DFT results

SevenNet-0 (machine-learned potential) predicts that monoclinic BaSrBiSbO6 in No. 8 has a cell volume V (20 atoms) of 315.3 Å³.

GGA-PBEsol gives trigonal CdZn2S3 in No. 156 a unit cell volume (Z = 1) of 125.9 Å³ and a volume per atom of 20.99 Å³.

r²SCAN gives cubic HfRhSn in No. 216 a volume of the conventional unit cell (Z = 4) of 250.2 Å³.

optPBE-vdW gives tetragonal Mg2Ta2Sc in No. 139 a cell volume V of 202.1 Å³ and a number of atoms in the cell of 10.

r²SCAN+U predicts that Magnéli phase V5O9 has a conventional cell volume of 284.2 Å³, a number of atoms in the cell of 28 and a volume per atom of 10.15 Å³.

r²SCAN gives Pd7Au in C2/m a unit-cell volume (Z = 2) of 244.4 Å³.

r²SCAN predicts that hexagonal Hf2Pb in No. 194 has a unit cell volume of 133.0 Å³ and a number of formula units Z of 2.

rVV10 gives orthorhombic NbVO5 in No. 31 a unit cell volume (Z = 2) of 188.6 Å³.

r²SCAN predicts that monoclinic Ca8Ga2Al in No. 12 has a cell volume V (Z = 2) of 687.9 Å³.

r²SCAN+rVV10 gives monoclinic GaAl2As3 in No. 9 a unit-cell volume (24 atoms) of 543.8 Å³.

GGA-PBE gives θ-iron carbide a unit cell volume of 151.4 Å³ and a number of atoms in the cell of 16.

GGA-PBEsol gives SrNdCoO4 in I4mm a cell volume (14 atoms) of 167.9 Å³.